{"compound": "Sr0.476Ba0.524TiO3", "space_group": "No. 221", "system": "random substitutional alloy", "method": "r2SCAN", "remark": "The cell didn't keep the structure that is given, since the atoms of one kind of site moved 0.11 Å together, so its values are those of a distorted form", "⟨Sr–O⟩ bond length [Å]": 2.79, "⟨Ba–O⟩ bond length [Å]": 2.82}